Simulation summary

Formula & Symmetry & Theory & Resistivity–mean free path product along the worst axis [×10⁻¹⁶ Ω m²] \\
\hline
orthorhombic LuCoSn & Pnma, No. 62 & DFT (r2SCAN) & 39.6 \\
La2Ni3GaGe4 & P-4m2 & DFT (r2SCAN) & 40.0 \\